Computed values

Compound & Space group & Theory & Result \\
\hline
rhombohedral Ca-Ni-Cu compound CaNi$_2$Cu & R$\bar{3}$m, No. 166 & r2SCAN & occupation n_3d per Ni atom 9.0; nickel 3d band centre (filled states only, Fermi level at zero) -1.53 eV; occupation n_3d per Cu atom 9.8; copper 3d band centre (filled states only, Fermi level at zero) -3.13 eV \\
monoclinic LiBe$_2$AsH$_2$ & P2$_1$/m, No. 11 & r2SCAN & principal EFG component V$_{zz}$ at the Li site 0.065 ×10²¹ V/m²; Li quadrupolar asymmetry parameter η$_Q$ 0.92; Li NQCC (absolute value) 0.063 MHz; max. NQR freq. (Li) 0.036 MHz; principal EFG component V$_{zz}$ at the Be site -0.19 ×10²¹ V/m²; Be quadrupolar asymmetry parameter η$_Q$ 0.32 \\